Computed values

Compound & Space group & Functional & Orbital moments (spins along c, Co) [μB] & Orbital moments (spins along a, Co) [μB] \\
\hline
tetragonal CoFe$_2$Zr$_3$ & P4/mmm & r2SCAN with spin–orbit coupling & 0.050 & 0.050 \\